DFT results

crystal	symmetry	method	remark	result
GaLuO₃	P6₃/mmc, No. 194	SevenNet-l3i5 (machine-learned potential)	-	unit cell volume 121.3 Å³; number of formula units Z 2
perovskite O₃SmV	-	GGA-PBE	-	unit cell volume (Z = 4) 233.8 Å³
BiN₂Th₂	I4/mmm, No. 139	SCAN	-	unit cell volume 231.6 Å³; number of formula units Z 2
CoMnPbZr	F-43m, No. 216	r²SCAN	not the ground state; doubtful: the cells may be in different spin or electronic states, so their differences needn't come from the stated change	unit cell volume (Z = 4) 276.5 Å³
RuCoPtSi6	Imm2	GGA-PBE	-	unit cell volume (Z = 2) 264.6 Å³
LiMnRu₂	Fm-3m, No. 225	MS-B86bl	not the ground state; doubtful	unit cell volume 197.1 Å³; number of formula units Z 4
C₆Co₈In₃V₁₂	Fm-3m, No. 225	GGA-PBE	-	unit cell volume 1293 Å³; number of atoms in the cell 116; volume per atom 11.15 Å³
CoCu₃Ga₆	P3m1, No. 156	r²SCAN	-	unit cell volume (10 atoms) 143.5 Å³
strontia	R3m, No. 160	r²SCAN	-	unit cell volume (hexagonal axes, Z = 30) 1204 Å³
HfN₃TaZr	P-3m1, No. 164	MACE-MPA-0 (machine-learned potential)	-	unit cell volume 138.8 Å³; number of atoms in the cell 12
AlCu₂InSe₄	I-4, No. 82	rSCAN	-	unit cell volume 368.8 Å³; number of formula units Z 2
BaF₆Pb₂	I4/mmm, No. 139	HSE	-	unit cell volume (Z = 2) 329.9 Å³